Simulation summary

Ti7Pd9Sb9 (C2) by r²SCAN => vF 1.25 10⁵ m/s